Calculated properties

Within LDA, monoclinic BiAs$_2$SbSe$_2$Te$_4$ (Pm) (remark: doubtful: it includes the strain energy of another functional's geometry) is found to have an enthalpy of formation of -0.07 eV atom⁻¹.

monoclinic Al$_3$O$_4$(OH) (Cc) was studied in r2SCAN, where its K$_0$ equals 213 GPa.